| Compound | Symmetry | Theory | Conventional cell volume [Å³] | Number of formula units Z |
|---|---|---|---|---|
| NiAs-type ZrTe | P63/mmc | PET-OMAD-S (machine-learned potential) | 93.03 | 2 |